Computed values

NaHgF4 (C2/m) by r2SCAN + spin-orbit coupling → local orbital moment on Hg with [−0.03 0 1] as the spin quantisation axis 0.074 Bohr magnetons, local orbital moment on Hg with [1 0 0.44] as the spin quantisation axis 0.071 Bohr magnetons
Pd3PtAg (C2/m) by r2SCAN + spin-orbit coupling → Pt orbital moment for magnetization along the b axis 0.169 Bohr magnetons
Cr2Rh5Ir (Amm2) by r2SCAN + spin-orbit coupling → Ir orbital moment for magnetization along the b axis -0.001 Bohr magnetons
CaMnBi2 (P4/nmm) by r2SCAN + spin-orbit coupling → orbital moment per Mn atom (M ∥ c) 0.070 Bohr magnetons, manganese orbital moment m_orb for S ∥ a 0.065 Bohr magnetons
Fe2RhCu (P4/mmm) by r2SCAN + spin-orbit coupling → copper orbital moment m_orb for S ∥ a 0.009 Bohr magnetons
ScTi2Pd3 (Cmmm) by r2SCAN + spin-orbit coupling → scandium orbital moment m_orb for S ∥ a 0.001 Bohr magnetons
Co2NiPdAl4 (R-3m) by r2SCAN + spin-orbit coupling → orbital moment per Ni atom (M ∥ c) 0.013 Bohr magnetons, orbital moment per Pd atom (M ∥ c) 0.005 Bohr magnetons, nickel orbital moment m_orb for S ∥ a 0.013 Bohr magnetons, palladium orbital moment m_orb for S ∥ a 0.006 Bohr magnetons
V6GeSi (Pm-3) by r2SCAN + spin-orbit coupling → vanadium orbital moment m_orb for S ∥ a -0.003 Bohr magnetons
Fe14NiIr (Cmmm) by r2SCAN + spin-orbit coupling → orbital moment per Ni atom (M ∥ c) 0.057 Bohr magnetons
Sc2CoInC (P4/mmm) by r2SCAN + spin-orbit coupling → scandium orbital moment m_orb for S ∥ a 0.000 Bohr magnetons, cobalt orbital moment m_orb for S ∥ a 0.063 Bohr magnetons, carbon orbital moment m_orb for S ∥ a 0.002 Bohr magnetons, orbital moment per Co atom (M ∥ c) 0.081 Bohr magnetons, orbital moment per C atom (M ∥ c) -0.001 Bohr magnetons
LiIn2CrF6 (Fm-3m) by r2SCAN + spin-orbit coupling → chromium orbital moment m_orb for S ∥ a -0.026 Bohr magnetons
MoCrRhIr (Pmmm) by r2SCAN + spin-orbit coupling → orbital moment per Rh atom (M ∥ c) 0.018 Bohr magnetons
Rh2CrGa (I4/mmm) by r2SCAN + spin-orbit coupling → local orbital moment on Rh with [0 1 0.10] as the spin quantisation axis 0.011 Bohr magnetons, rhodium orbital moment m_orb for S ∥ a 0.003 Bohr magnetons
TaV2Al (P4/mmm) by r2SCAN + spin-orbit coupling → orbital moment per V atom (M ∥ c) -0.060 Bohr magnetons, vanadium orbital moment m_orb for S ∥ a -0.063 Bohr magnetons
Co5PdPt2 (I4/mmm) by r2SCAN + spin-orbit coupling → palladium orbital moment m_orb for S ∥ a 0.011 Bohr magnetons
Sc2Co3 (Immm) by r2SCAN + spin-orbit coupling → Sc orbital moment for magnetization along the b axis -0.001 Bohr magnetons
PtCrSnO6 (P42nm) by r2SCAN + spin-orbit coupling → orbital moment per Pt atom (M ∥ c) 0.003 Bohr magnetons, orbital moment per Cr atom (M ∥ c) -0.051 Bohr magnetons, chromium orbital moment m_orb for S ∥ a -0.034 Bohr magnetons
La2FeRu3 (R-3m) by r2SCAN + spin-orbit coupling → orbital moment per Fe atom (M ∥ c) 0.054 Bohr magnetons, lanthanum orbital moment m_orb for S ∥ a -0.002 Bohr magnetons, iron orbital moment m_orb for S ∥ a 0.068 Bohr magnetons
VFe4Ir (F-43m) by r2SCAN + spin-orbit coupling → vanadium orbital moment m_orb for S ∥ a -0.091 Bohr magnetons, iron orbital moment m_orb for S ∥ a 0.091 Bohr magnetons, iridium orbital moment m_orb for S ∥ a 0.126 Bohr magnetons
Fe4Pt5Au (P4/mmm) by r2SCAN + spin-orbit coupling → orbital moment per Au atom (M ∥ c) 0.010 Bohr magnetons
LaCoN (P42/mmc) by r2SCAN + spin-orbit coupling → orbital moment per Co atom (M ∥ c) 0.059 Bohr magnetons, orbital moment per N atom (M ∥ c) 0.002 Bohr magnetons, cobalt orbital moment m_orb for S ∥ a 0.066 Bohr magnetons, nitrogen orbital moment m_orb for S ∥ a 0.000 Bohr magnetons
Y3Fe7Cu2 (R-3m) by r2SCAN + spin-orbit coupling → orbital moment per Cu atom (M ∥ c) 0.010 Bohr magnetons, copper orbital moment m_orb for S ∥ a 0.011 Bohr magnetons
V3NiP4 (Pm) by r2SCAN + spin-orbit coupling → Ni orbital moment for magnetization along the b axis 0.002 Bohr magnetons
CuMg2V2O8 (P21/c) by r2SCAN + spin-orbit coupling → Cu orbital moment for magnetization along the b axis 0.023 Bohr magnetons, orbital magnetic moment of copper with spins along [4 0 −3] 0.032 Bohr magnetons